First-principles data

- CaVP4O12 (C2/c): Boltzmann equation in r²SCAN+U (remark: without scattering by spins) maximum-to-minimum directional phonon thermal conductivity ratio at 300 K from r²SCAN+U 1.3, smallest principal value of the r2SCAN+U lattice thermal conductivity tensor at 300 K 1.04 W/mK, orientation-averaged phonon thermal conductivity at T = 300 K from r²SCAN+U Boltzmann transport calculations 1.24 W/mK